Computed values

Formula & Space group & System & Method & Average outward relaxation of the first-neighbor shell around the defect [Å] & Maximum host-atom displacement Δr_max [Å] \\
\hline
Sr4Ba5 & No. 139 & neutral vacant barium site (VBa) (next to 8 Ba), 27-atom cell & r2SCAN & -0.133 & 0.203 \\